Simulation summary

AgCaP (Pnma, orthorhombic), temperature: 300 K by DFT (r2SCAN) -> lattice thermal conductivity along the a axis within a single 100 nm grain 1.4 W m⁻¹ K⁻¹, intragrain lattice thermal conductivity along b for a grain size of 100 nm 1.5 W m⁻¹ K⁻¹, lattice contribution to the thermal conductivity along c within one grain of size 100 nm 1.1 W m⁻¹ K⁻¹